r²SCAN+rVV10 predicts that Si0.684N0.316:H glass (21 at.% H, density 2.555 g/cm³) (remark: a learned potential made the glass) has a mean Born charge (H) of -0.50 e, a mean Born charge (N) of -3.05 e and a mean Born charge (Si) of 1.61 e.
r²SCAN+rVV10 predicts that AgIO2F2 [Cmcm, no. 63] has a mean Bader charge (Ag) of 0.82 e, a mean Bader charge (I) of 2.82 e, a mean Bader charge (O) of -1.11 e and a mean Bader charge (F) of -0.71 e.
SevenNet-0 (machine-learned potential) predicts that Ta2NbCN2 [Imm2] has a lowest optical phonon at the zone centre (negative if imaginary) of 80.34 cm⁻¹.
PET-OMat-S (machine-learned potential) predicts that ZnAg3Zr4Bi4 [I4mm, no. 107] has a lowest optical phonon at the zone centre (negative if imaginary) of 55.06 cm⁻¹.
r²SCAN shifted to the HSE06 gap predicts that Ba3HoRu2O9 [P63/mmc, no. 194] has a refractive index at long wavelengths of 2.44, an electronic permittivity of 5.94, a refractive index at 589 nm of 2.33, a birefringence at long wavelengths of 0.346, a birefringence at 589 nm of 0.795 and an onset of direct absorption at 1 per μm of 1.70 eV.
LDA predicts that GaBP2 [R3m, no. 160] (remark: doubtful: the gap is so narrow that the bands may be inverted) has a hole mass (harmonic mean over directions) of 0.259 m_e.
r2SCAN gives Ba2Pt9Al16 [Immm, no. 71] a nearest neighbours (Pt–Al) of 2.50 Å and a nearest neighbours (Ba–Al) of 3.39 Å.
r2SCAN gives Ba2PbWO6 [C2/m] an energy of formation of -2.55 eV/atom.
r2SCAN gives PbTiO3 [Imma, no. 74] a hole mass (along b) of 0.50 m_e, a hole mass (along a) of 0.52 m_e and a hole mass (along c) of 0.56 m_e.
r²SCAN with HSE06 band edges gives Mg on Li's site in Li5TaO5 [C2/m] (site 4i at 0.29 0 0.15) (remark: further charges may be stable) a transition level above valence band (+1/0) of 4.70 eV and a transition level below conduction band (+1/0) of 0.67 eV.
LDA gives Ba2TiPtO6 [Fm-3m, no. 225] a bulk modulus of 199 GPa.
r2SCAN gives Y2NiGaGe5 [Amm2, no. 38] an elastic constant (C11) of 145 GPa, an elastic constant (C12) of 60.5 GPa, an elastic constant (C13) of 44.2 GPa, an elastic constant (C22) of 149 GPa, an elastic constant (C23) of 57.4 GPa and an elastic constant (C33) of 184 GPa.
r2SCAN predicts that ScPtSn [P-62m, no. 189] has an interband ε2 (3 eV) of 17 and an interband ε2 (5 eV) of 9.1.
r2SCAN predicts that GeW2O6 [P42/mnm, no. 136] has a density of 9.40 g/cm³, an energy above competing phases of 100 meV/atom, a cohesive energy of 6.07 eV/atom and a states at Fermi level of 0.08 per eV per atom.
r2SCAN predicts that weberite-type Sm3TaO7 [Cmcm, no. 63] has a mean Bader basin volume (Sm) of 15.3 Å³, a mean Bader basin volume (Ta) of 9.0 Å³ and a mean Bader basin volume (O) of 14.1 Å³.
r2SCAN predicts that NbVC [P3m1, no. 156] has a bulk modulus of 228 GPa.
r2SCAN gives the (010) surface of Ba2BiO2(AsO4) [Cmc21] a surface energy of 0.49 J/m2.
r2SCAN predicts that the (01-18) face of Mg2AlB4O [R-3m, no. 166] has a surface energy of 1.82 J/m2.
LDA gives Ti2FeIr2PdTl2 [P-4m2, no. 115] a calculated band gap of 0.00 eV.
r2SCAN gives Ga2Si2O7 [P21/c, no. 14] (at a temperature of 600 K) a lattice thermal conductivity within one 100 nm grain (a) of 3.6 W/(m K), a lattice thermal conductivity within one 100 nm grain (b) of 3.6 W/(m K) and a lattice thermal conductivity within one 100 nm grain (c) of 3.3 W/(m K).
r²SCAN+rVV10 predicts that CdSn2Cl6 [C2/m, no. 12] has an energy above hull of 3 meV/atom, a cohesive energy of 3.08 eV/atom, a density of 4.13 g/cm³ and a formation energy with spin-orbit coupling of -1.277 eV/atom.
HSE06+SOC predicts that p-type carriers in ZrVO4F [C2/m, no. 12] (remark: The holes are so heavy that they may hop rather than move in bands, which the calculation assumes) has a highest power factor over relaxation time (300 K) of 12 ×10¹⁰ W/(m K² s), a highest power factor over relaxation time (600 K) of 12 ×10¹⁰ W/(m K² s) and a highest power factor over relaxation time (900 K) of 10 ×10¹⁰ W/(m K² s).
HSE06+SOC predicts that electron transport in Y2Ag2TeSe3 [Cm, no. 8] has a Seebeck coefficient at 300 K (doping 1e+18 per cm³) of -417 μV/K, a Seebeck coefficient at 300 K (doping 1e+19 per cm³) of -228 μV/K, a Seebeck coefficient at 300 K (doping 1e+20 per cm³) of -87 μV/K and a Seebeck coefficient at 300 K (doping 1e+21 per cm³) of -42 μV/K.
PET-OMAD-S (machine-learned potential) gives CaHfTiPt2 [I-4m2, no. 119] a lowest optical phonon at the zone centre (negative if imaginary) of 94.83 cm⁻¹.